With r2SCAN+rVV10, we obtain for tetragonal Ga4Sb3As in I-42m a theoretical density of 5.56 g/cm³, a decomposition energy (negative if stable) of 15 meV atom⁻¹ and a cohesive energy E_c of 3.20 eV/atom.
With r2SCAN+rVV10, we obtain for melt-quenched amorphous (SiO2)0.817(B2O3)0.183 (remark: a learned potential made the glass) a density (d) of 2.145 g/cm³, an elastic modulus of 54.2 GPa, an average cation coordination number of 3.69, an avg. bond length of 1.556 Å and an energy of formation from the elements of -2.86 eV/atom.
With DFT-r2SCAN, we obtain for monoclinic LiSc2O3 in C2/m a theoretical density of 3.90 g/cm³, a decomposition energy (negative if stable) of 56 meV atom⁻¹, a cohesive energy E_c of 6.21 eV/atom and a D(E_F) of 0.33 per eV per atom.
Calculations on monoclinic InSbSe in Pm with optB86b-vdW yield a theoretical density of 5.24 g/cm³.
Calculations on orthorhombic ZnBe2O3 in Imm2 with r2SCAN+rVV10 yield a theoretical density of 4.46 g/cm³ and a cohesive energy E_c of 5.52 eV/atom.
Calculations on orthorhombic Sr2IrO3 in Immm with DFT-r2SCAN yield a theoretical density of 7.60 g/cm³, a decomposition energy (negative if stable) of 97 meV atom⁻¹ and a cohesive energy E_c of 5.39 eV/atom.
Calculations on ScHf2Sb in P42/mmc with DFT-r2SCAN yield a theoretical density of 10.02 g/cm³, a decomposition energy (negative if stable) of 254 meV atom⁻¹, a cohesive energy E_c of 5.17 eV/atom and a D(E_F) of 0.93 per eV per atom.
With DFT-HSE06, we obtain for monoclinic AgCd2AlS4 in C2 a theoretical density of 4.332 g/cm³ and a ⟨d_NN⟩ of 2.373 Å.
Calculations on monoclinic Rb2Si4O9 in P2_1/m with DFT-r2SCAN yield a theoretical density of 2.65 g/cm³ and a cohesive energy E_c of 5.87 eV/atom. In the lab, Rb2Si4O9 (amorphous) shows a density of 2.862 g/cm³.
With DFT-PBEsol, we obtain for Rb3N in Pm-3m a theoretical density of 2.280 g/cm³, a ⟨d_NN⟩ of 2.909 Å, a lattice parameter a of 5.818 Å and an average distance from the Rb site to its 2 nearest neighbors of 2.909 Å.
With DFT-r2SCAN, we obtain for β-BeO a theoretical density of 2.92 g/cm³, a decomposition energy (negative if stable) of 15 meV atom⁻¹ and a cohesive energy E_c of 6.28 eV/atom. Measurements on it find a density of 2.69 g/cm³ (β, tetragonal, theoretical density, high-temperature phase). Measurements on BeO (hexagonal, P63mc) find a cohesive energy of 6.07 eV per atom (atomization enthalpy at 298 K, thermochemical cycle).
Calculations on melt-quenched amorphous Hf0.58Al0.42O0.99N0.533 with r2SCAN+rVV10 (remark: a learned potential made the glass) yield a mass per unit volume of 7.55 g/cm³.
With DFT-r2SCAN, we obtain for trigonal Zn2ZrGeN4 in P-3m1 a theoretical density of 6.38 g/cm³, a decomposition energy (negative if stable) of 298 meV atom⁻¹ and a cohesive energy E_c of 4.39 eV/atom.
With DFT-r2SCAN, we obtain for monoclinic GeO2 in C2/c a theoretical density of 4.407 g/cm³, a ⟨d_NN⟩ of 1.732 Å, a lattice parameter a of 7.392 Å, a b lattice parameter of 13.13 Å, a c-axis length of 7.360 Å and a lattice parameter β (conventional cell) of 118.0 deg. Experimentally, GeO2 (rutile, P42/mnm) has a density of 6.26 g/cm³ (X-ray).
Calculations on trigonal AgScS2 in P3m1 with DFT-r2SCAN yield a theoretical density of 4.309 g/cm³, a ⟨d_NN⟩ of 2.510 Å, a lattice parameter a of 3.784 Å, a c-axis length of 6.743 Å and an average distance from the Sc site to its 6 nearest neighbors of 2.598 Å.
With DFT-r2SCAN, we obtain for tetragonal KNaLaInPb4 in P4/mmm a theoretical density of 7.78 g/cm³, a decomposition energy (negative if stable) of 72 meV atom⁻¹, a cohesive energy E_c of 2.82 eV/atom and a D(E_F) of 0.49 per eV per atom.